Within r²SCAN, hexagonal Hf<sub>4</sub>AsGaN<sub>2</sub> (P-6m2) (at the lattice parameters of Hf<sub>4</sub>AuGaN<sub>2</sub>) is found to have a density of states N(E) averaged over approximately E<sub>F</sub> ± 0.2 eV of 0.348 states/eV per atom.
Within r2SCAN with HSE06 band edges, the Li–Cd<sub>2</sub>SeTe (110) interface (remark: this method failed a lab check: a barrier's change between two contacts on one III–V crystal; this method failed a lab check: a barrier's change between two nitrides or other such compounds on Si or Ge) is found to have an n-type SBH of -0.466 eV and a p-type SBH of 1.56 eV.
Within r²SCAN, tetragonal FeNi<sub>6</sub>As (P4/mmm) is found to have a distance between the nearest iron and nickel atoms of 2.48 Å, a shortest Ni–Ni distance of 2.48 Å and a distance between the nearest nickel and arsenic atoms of 2.50 Å.
The (1 0 1) surface of tetragonal V<sub>3</sub>W<sub>2</sub>Al (P4/mmm) (t<sub>film</sub> = 11.7 Å) was studied in HISS, where its computed energy gap equals 0.00 eV.
monoclinic Sn<sub>2</sub>TiS<sub>6</sub> (C2/m) was studied in r2SCAN+rVV10, where its wavenumber of the lowest-lying optical phonon at the Brillouin zone centre (negative if imaginary) equals -109.9 1/cm.
HfTaN (C2/m) was studied in r²SCAN, where its incompressibility equals 244 GPa.
tetragonal AgGaSe<sub>2</sub> (101) grown on chalcopyrite MgGeP<sub>2</sub> (101), lattice match 2 was studied in r2SCAN+rVV10 with dielectric-dependent hybrid r2SCAN band edges (remark: this method missed its lab check), where its band offset CBM(AgGaSe<sub>2</sub>) − CBM(MgGeP<sub>2</sub>) equals -0.54 eV.
trigonal ZrTiInN (P-3m1) was studied in r²SCAN, where its plasma energy equals 2.84 eV, its square root of the mean-square Fermi velocity equals 3.33 ×10⁵ m/s, its product of resistivity and mean free path equals 23.3 ×10⁻¹⁶ Ω m², its lowest free-carrier plasma energy equals 2.15 eV, its ω<sub>p</sub>,max equals 3.14 eV and its resistivity × MFP along the best axis equals 18.9 ×10⁻¹⁶ Ω m².
trigonal PdCuIn<sub>2</sub>Bi (P3m1) was studied in GGA-PBEsol, where its density of states N(E) averaged over approximately E<sub>F</sub> ± 0.4 eV equals 0.387 states/eV per atom.
Within r2SCAN+U, trigonal Sr<sub>3</sub>Fe<sub>2</sub>SnO<sub>9</sub> (P-3m1) is found to have an O 2p orbital occupancy per atom of 5.1 and a centre of gravity of the occupied O 2p states with respect to the Fermi energy of -2.33 eV.
tetragonal LiLa<sub>2</sub>AgO<sub>2</sub>S<sub>2</sub> (P-4m2) was studied in DSH, where its computed energy gap equals 3.85 eV.
Within r²SCAN, V5CoIr4 (P4/mmm) is found to have a plasma energy of 5.06 eV, a square root of the mean-square Fermi velocity of 3.70 ×10⁵ m/s, a product of resistivity and mean free path of 8.06 ×10⁻¹⁶ Ω m², a lowest free-carrier plasma energy of 2.69 eV, an ω<sub>p</sub>,max of 5.89 eV and a resistivity × MFP along the best axis of 5.87 ×10⁻¹⁶ Ω m².
orthorhombic YRuGa<sub>4</sub> (Pmma) was studied in r²SCAN (remark: metallic, and in good metals electrons carry most of the heat), where its Pugh ratio (K/G) equals 2.00, its longitudinal wave velocity equals 4.92 km/s, its transverse sound velocity equals 2.70 km/s, its Debye velocity equals 3.01 km/s, its Θ<sub>D</sub> equals 343 K and its κ<sub>ph</sub>,min equals 0.84 W/(m·K).
Within r²SCAN, TaW2B6 (R-3m) (-0.5% uniaxial strain along [11-20]) is found to have an a-axis length of 5.290 Å, a cell parameter along the c axis of 9.923 Å, a crystal density of 12.74 g/cm³, a mean nearest-neighbour (NN) spacing of 1.940 Å, a shortest W–neighbor distance in the first coordination shell of 2.325 Å and a longest W–neighbour distance in the first coordination sphere of 2.503 Å.
Within r²SCAN, Y2Cu2SnGe (P3m1) is found to have a Sn 5p orbital occupancy per atom of 3.3, a centre of gravity of the occupied Sn 5p states with respect to the Fermi energy of -2.75 eV, a Ge 4s orbital occupancy per atom of 1.4, a centre of gravity of the occupied Ge 4s states with respect to the Fermi energy of -9.15 eV, a Ge 4p orbital occupancy per atom of 3.3 and a centre of gravity of the occupied Ge 4p states with respect to the Fermi energy of -2.94 eV.
orthorhombic Ag<sub>2</sub>S<sub>3</sub> (Fdd2) was studied in r2SCAN and r2SCAN+rVV10 (remark: has imaginary modes), where its high-frequency dielectric constant equals 7.10, its ionic dielectric constant equals 2.89, its refraction index equals 2.66, its optical anisotropy Δn equals 0.580, its reflectivity below the band gap equals 0.206 and its electronic polarizability α<sub>e</sub> equals 17.9 Å³ per formula unit.
monoclinic Ag<sub>2</sub>Ga<sub>2</sub>Se<sub>3</sub>S (C2) was studied in r²SCAN, where its Ag 4d orbital occupancy per atom equals 9.9, its occupied Ag 4d band center relative to the valence band maximum equals -3.14 eV, its Ga 4s orbital occupancy per atom equals 1.0, its occupied Ga 4s band center relative to the valence band maximum equals -7.62 eV, its Ga 4p orbital occupancy per atom equals 1.7 and its Se 4p orbital occupancy per atom equals 4.6.
SrAgP (P63/mmc) was studied in r²SCAN, where its G equals 39 GPa and its E-modulus equals 98 GPa.
NbRuBi (F-43m) was studied in HSE06, where its elastic stiffness c44 equals 52.58 GPa, its Poisson's ratio (Voigt–Reuss–Hill average) equals 0.346, its longitudinal acoustic velocity (polycrystalline average) equals 4.804 km/s, its polycrystalline transverse sound velocity equals 2.329 km/s and its elastic-constant Debye temperature T<sub>D</sub> equals 286.3 K.
Within r²SCAN, orthorhombic Gd<sub>2</sub>Co<sub>2</sub>Al (Immm) is found to have a logarithmic derivative of the magnetic moment with respect to volume of 0.53 and a bulk modulus (K) of 77.9 GPa.
Within GGA-PBEsol, hexagonal Sc<sub>3</sub>Ir<sub>2</sub>Sn<sub>3</sub> (P-62m) is found to have a wavenumber of the lowest-lying optical phonon at the Brillouin zone centre (negative if imaginary) of 84.77 1/cm, a ρ<sub>ab</sub> (phonon-limited, 300 K) of 29.66 μΩ-cm, a c-axis resistivity due to electron-phonon scattering at room temperature of 12.77 μΩ-cm, an electron-phonon coupling parameter of 0.254 and an electronic mean free path ℓ at room temperature of 10.78 nm.
rhombohedral CaNiPt<sub>3</sub>O<sub>8</sub> (R-3m) was studied in r2SCAN+U, where its largest phonon frequency in the Brillouin zone equals 633 1/cm, its highest zone-center longitudinal optical phonon frequency equals 633 1/cm, its phonon band centre equals 385 1/cm, its Debye temperature from the mean phonon frequency equals 738 K, its largest gap in the vibrational density of states (VDOS) equals 0 1/cm and its zero-point energy equals 71.6 meV atom⁻¹.
Within r2SCAN+rVV10, I4/mmm Gd2BiO2(103) on R-3m PtCoO2(01-12) is found to have a work of separation (WoS) of 1.53 J/m^2, a minimum interfacial distance of 1.92 Å and a work function difference (Gd<sub>2</sub>BiO<sub>2</sub> minus PtCoO<sub>2</sub>) of -1.13 eV.
A Mo monovacancy (V<sub>Mo</sub>) in hexagonal ordered W<sub>0.5</sub>Mo<sub>0.5</sub>Se<sub>2</sub> (P-6m2) was studied in r2SCAN+rVV10 with HSE06 band edges, where its zero-phonon line (ZPL) for hole capture at q = -2 equals 0.96 eV, its lattice relaxation energy for hole capture by the -2 charge state equals 0.07 eV, its luminescence peak if a centre of charge -2 captures a hole radiatively equals 0.89 eV and its photoluminescence linewidth at room temperature for recombination of a valence-band hole with the defect in charge state -2 equals 0.14 eV.
orthorhombic Ti<sub>2</sub>VAl<sub>2</sub> (Amm2) was studied in r²SCAN, where its Ti 3d partial density of states at the Fermi level per eV per Ti atom equals 0.81, its V 3d partial density of states at the Fermi level per eV per V atom equals 0.67 and its Al 3p partial density of states at the Fermi level per eV per Al atom equals 0.092.
Within r2SCAN+rVV10, hexagonal TlInBi (P-6m2) is found to have a distance between the nearest indium and bismuth atoms of 3.21 Å and a shortest Tl–Tl distance of 3.28 Å.
HfBaSi3O9 (P-6c2) was studied in r²SCAN, where its Ba-projected mean phonon frequency equals 83 1/cm, its Hf-projected mean phonon frequency equals 163 1/cm, its Si-projected mean phonon frequency equals 598 1/cm and its O-projected mean phonon frequency equals 505 1/cm.
Within r²SCAN, interstitial C (C<sub>i</sub>) in hexagonal Rh<sub>7</sub>B<sub>3</sub> (P6<sub>3</sub>mc) is found to have a C–host binding energy for a single guest atom of -1.45 eV, a volume change on inserting one C atom of 10.5 Å^3 and a change in the cell's net magnetic moment due to a single carbon interstitial of 0.00 Bohr magnetons.
orthorhombic LaGa<sub>3</sub>Ge (Cmcm) was studied in r²SCAN, where its mean La Bader volume equals 23.6 Å^3, its mean Ga Bader volume equals 19.5 Å^3 and its mean Ge Bader volume equals 22.5 Å^3.
Within LDA, rhombohedral diarsenic tritelluride (-3% [0001] uniaxial strain) is found to have a wavenumber of the lowest-lying optical phonon at the Brillouin zone centre (negative if imaginary) of 43.01 1/cm.
orthorhombic BaTb<sub>2</sub>PdO<sub>5</sub> (Pnma) (element: Ba) was studied in r2SCAN, harmonic, where its one-dimensional root-mean-square displacement of barium at 298 K from r2SCAN equals 0.110 Å.
Within r²SCAN, Zr2Au3 (I4/mmm) is found to have an average interband ε₂ between 800 and 2500 nm of 29.